Simulation summary

TiNi5Al4 in P4/mmm, #123 / r2SCAN meta-GGA / average QTAIM charge of Ti 1.29 e / average QTAIM charge of Ni -1.76 e / average QTAIM charge of Al 1.87 e
Zr2Co2Ge2C in C2/m / HSE06 hybrid DFT / theoretical E_gap 0.0 eV
P4132 Mo3Al2C(100) on Fm-3m TiN(100) / r²SCAN+rVV10 / work per unit area to separate the interface into two free surfaces 3.11 J m-2 / closest atomic contact across the interface 2.00 angstrom / contact potential difference 1.39 eV
ZnBeSi2N4 in I-4, #82, CB electrons / HSE06 + spin-orbit coupling / S at carrier concentration 1e+18 cm⁻³ and T = 600 K -475 uV/K / S at carrier concentration 1e+19 cm⁻³ and T = 600 K -280 uV/K / S at carrier concentration 1e+20 cm⁻³ and T = 600 K -110 uV/K
Ca3Ga2Al9 in Immm, #71 / r2SCAN meta-GGA / stiffness coefficient c11 92.2 GPa / stiffness coefficient c12 41.9 GPa / stiffness coefficient c13 43.9 GPa / stiffness coefficient c22 117 GPa / stiffness coefficient c23 34.6 GPa / stiffness coefficient c33 91.6 GPa
Al6Ge5 in R-3c, #167 / HSE06 + spin-orbit coupling / intrinsic Seebeck coefficient at 600 K -205 uV/K / intrinsic Seebeck coefficient at 900 K -133 uV/K
L21 Au2MnAl / r2SCAN meta-GGA / Au 5d partial density of states at the Fermi level per eV per Au atom 0.085 / Mn 3d partial density of states at the Fermi level per eV per Mn atom 0.46 / Al 3p partial density of states at the Fermi level per eV per Al atom 0.40
SrZn2Sb2 in P-3m1 / HSE06 + spin-orbit coupling / Seebeck coefficient along a at zero doping and T = 300 K -170 uV/K / Seebeck coefficient along a at zero doping and T = 600 K -143 uV/K / Seebeck coefficient along a at zero doping and T = 900 K -132 uV/K / Seebeck coefficient along c at zero doping and T = 300 K 351 uV/K / Seebeck coefficient along c at zero doping and T = 600 K 313 uV/K / Seebeck coefficient along c at zero doping and T = 900 K 274 uV/K
LaNiCuIn5 in Imm2, #44 / r2SCAN meta-GGA / stiffness coefficient c44 31.1 GPa / stiffness coefficient c55 31.2 GPa / stiffness coefficient c66 44.4 GPa
orthorhombic LaInO3 in Pnma, #62, oxygen self-interstitial / r²SCAN with HSE06 band edges / double donor level (2+/+) above Ev 0.06 eV / double donor level (2+/+) below Ec 4.25 eV / donor level (+/0) above Ev 0.75 eV / donor level (+/0) below Ec 3.56 eV / transition level (0/2-) above Ev 2.25 eV / transition level (0/2-) below Ec 2.05 eV
Mn2FeN3(0001) surface in P-3m1, #164 / r2SCAN meta-GGA / surface energy γ 1.5 J m-2
C12H8Br2CoN4 in Pnnm, #58 / r²SCAN+rVV10 shifted to the HSE06 gap / long-wavelength refractive index 1.80 / ε_inf 3.23 / optical constant n at 589 nm 1.85 / Δn(λ → ∞) 0.294 / birefringence (λ = 589 nm) 0.320 / Abbe value 21
Ti4NbZn in C2/m, #12 / r2SCAN meta-GGA / stiffness coefficient c46 1.2 GPa
LaFe2SiN in Cmcm / r2SCAN meta-GGA / principal component of the electric field gradient at the lanthanum site 5.20 ×10²¹ V/m² / asymmetry parameter of the electric field gradient at La 0.96 / modulus of the lanthanum nuclear quadrupole coupling e²Qq/h 25.9 MHz / highest-frequency La NQR line 5.00 MHz / principal component of the electric field gradient at the iron site -2.03 ×10²¹ V/m²
Lu4CuIn3 in P4/mmm, +1.6% biaxial strain in the (001) plane / r2SCAN meta-GGA (remark: doubtful) / density of states N(E) averaged over approximately EF ± 0.2 eV 0.594 states/eV per atom / strain-induced change in total energy 2.753 meV/atom
Ta2PdSe4S2 in C2/m, #12 / r²SCAN+rVV10 / heat of formation -0.9 eV per atom
Sc2SbSe in Pmmn / r²SCAN+rVV10 / bulk modulus B 78 GPa
Sc2Sn in I4/mmm, #139 / DFT-LDA / density of states N(E) averaged over approximately EF ± 0.2 eV 1.792 states/eV per atom / Fermi velocity averaged over the Fermi surface 2.124 10⁵ m/s
Li2CrTiO4 in Pnma, #62 / r²SCAN+U / electron effective mass along b 1.4 m_e / electron effective mass along the a axis 1.7 m_e / effective electron mass in the c direction 4.1 m_e
Rb2GeOSe2 in C2/m / r²SCAN+rVV10 / heat of formation -1.3 eV per atom
Ni7CuN2 in P4/mmm, #123, using the Mn7CuN2 cell parameters / PBEsol+DMFT / largest local d moment surviving at long times in the paramagnet 0.847 μ_B / highest instantaneous on-site magnetic moment of the d electrons 1.105 μ_B
MgIr in Cmmm, #65 / r2SCAN meta-GGA / Ir 5d partial density of states at the Fermi level per eV per Ir atom 0.37
NbSeO5 in P1, #1 / r²SCAN+rVV10 shifted to the HSE06 gap / threshold energy for direct absorption of 1 per micrometer 4.35 eV / theoretical excess of the optical onset over the energy gap 0.15 eV / threshold energy for direct absorption of 10 per micrometer 4.49 eV / direct absorption coefficient at 589 nm 0.00 per μm / η_max of an ideal 0.5 μm thick solar cell (direct transitions only) 0.0 %
BaSr2TeO6 in R-3, #148 / r2SCAN meta-GGA / principal component of the electric field gradient at the barium site 11.5 ×10²¹ V/m² / asymmetry parameter of the electric field gradient at Ba 0.00 / modulus of the barium nuclear quadrupole coupling e²Qq/h 65.8 MHz / highest-frequency Ba NQR line 32.9 MHz / principal component of the electric field gradient at the strontium site 6.29 ×10²¹ V/m² / asymmetry parameter of the electric field gradient at Sr 0.00
Cs2Pd3(P2O7)2 in Cmc21, #36 / HSE06 hybrid DFT / theoretical minimum vertical gap between the valence and conduction bands 3.60 eV / theoretical fundamental gap including spin–orbit effects 3.55 eV
Ba2CuUO6 in I4/m, #87, calculated at 300 K / r2SCAN meta-GGA / median mean free path of heat carriers 2.4 nm / median velocity of the phonons responsible for heat conduction 2.0 km/s / median τph (heat carriers) 1.8 ps
SrCaTi2O6 in Pmc21 / r2SCAN meta-GGA / powder SHG coefficient 9.79 pm/V / d_max for E(2ω) ∥ E(ω) 14.9 pm/V / Miller's delta 0.112 pm/V
Li2CeMnCl8 in P2/m / r²SCAN+U+rVV10 / modulus of the manganese nuclear quadrupole coupling e²Qq/h 49.1 MHz / highest-frequency Mn NQR line 14.6 MHz
Li11Nb12O36 in P1, #1 / r2SCAN meta-GGA / stiffness coefficient c44 62.0 GPa / stiffness coefficient c55 66.4 GPa / stiffness coefficient c66 62.0 GPa / stiffness coefficient c14 -2.2 GPa / stiffness coefficient c15 -5.8 GPa / stiffness coefficient c16 -2.7 GPa
Na2SrBr4 in Imma, #74 / r²SCAN+rVV10 / minimum sodium–bromine bond distance d_min 2.81 angstrom / minimum strontium–bromine bond distance d_min 3.01 angstrom
Li8HgAl2 in R-3m, #166 / r2SCAN meta-GGA / V/N 17 Å^3/atom
BaSrLaRuO6 in F-43m / r2SCAN meta-GGA (remark: not the ground state) / average electron effective mass 0.79 m_e